Calculated properties

DFT-LDA predicts that VCsBr3 [P6_3/mmc, no. 194] has a volume of the unit cell (Z = 2) of 279.5 Å³.
r2SCAN meta-GGA predicts that BaSe3 [Cmcm, no. 63] has a cell volume V (Z = 4) of 548.7 Å³.